Computed values

Q: What does r2SCAN give for RbCuMnSe2S in P21/m?
A: The volume of the unit cell is 281.9 Å³ and the number of atoms in the cell is 12.

Q: What does r2SCAN give for Ti5WRu6 in Immm?
A: The volume of the unit cell is 347.3 Å³, the number of formula units Z is 2 and the volume per atom is 14.47 Å³.

Task: estimate the RPBE result for Li3AsO4 in Pmn21.
Answer: volume of the unit cell (Z = 2) 186.3 Å³

Task: estimate the PET-MAD-S 1.6 (machine-learned potential) result for Hg2Cd3S2Te3 in Imm2.
Answer: volume of the unit cell 624.2 Å³ and number of formula units Z 2